Calculations on amorphous Ge22Te46Se32 with r2SCAN+rVV10 (remark: a learned potential made the glass) yield a phonon heat capacity Cv(100 K) in the harmonic approximation of 0.187 J/g·K, a phonon heat capacity Cv(150 K) in the harmonic approximation of 0.215 J/g·K, a phonon heat capacity Cv(200 K) in the harmonic approximation of 0.229 J/g·K, a phonon heat capacity Cv(250 K) in the harmonic approximation of 0.236 J/g·K, a phonon heat capacity Cv(300 K) in the harmonic approximation of 0.240 J/g·K and a phonon heat capacity Cv(400 K) in the harmonic approximation of 0.244 J/g·K.

Calculations on WIn6MgO12 in No. 2 with r2SCAN+U shifted to the HSE06 gap yield a zero-frequency electronic refractive index of 2.12, an ε∞ of 4.51, a n at 589 nm of 2.22, a long-wavelength birefringence of 0.099, a birefringence Δn at 589 nm of 0.107 and an energy at which direct absorption first reaches 1 per micrometre of 2.06 eV.

Calculations on In2GeTe4 in No. 82 with r2SCAN + spin-orbit coupling yield a hole-band spin splitting of 93 meV, a magnitude of the conduction-band spin splitting of 5 meV and a conduction-band spin-splitting coefficient α of 0.24 eV Å.

Calculations on Ru4PtGa5 in P4/mmm with r²SCAN yield a CIELAB lightness of 69, a CIELAB red-green coordinate a* of -2, a CIELAB b* of -6 and a colour coordinate C* (CIELAB) of 7.